Simulation summary

## Pd4Pt5Ge4 (space group I4/m)
r²SCAN results
principal EFG component V_zz at the Pd site: -5.11 ×10²¹ V/m²
asymmetry parameter of the electric field gradient at Pd: 0.63
Pd NQCC (absolute value): 81.5 MHz
highest NQR transition frequency for Pd: 22.9 MHz
principal EFG component V_zz at the Ge site: 4.19 ×10²¹ V/m²
asymmetry parameter of the electric field gradient at Ge: 0.55

## Ca2TeI2 (space group R-3m)
r²SCAN+rVV10 results
principal EFG component V_zz at the I site: -1.74 ×10²¹ V/m²
asymmetry parameter of the electric field gradient at I: 0.00
I NQCC (absolute value): 29.0 MHz
highest NQR transition frequency for I: 8.70 MHz